- B1 CdSe: MACE-MPA-0 (machine-learned potential) volume of the conventional unit cell 189.3 Å³, number of formula units Z 4, volume per atom 23.67 Å³
- BaSr$_{4}$Ti$_{5}$O$_{15}$ (P4/mmm): r2SCAN volume of the conventional unit cell 302.2 Å³, number of formula units Z 1, volume per atom 12.09 Å³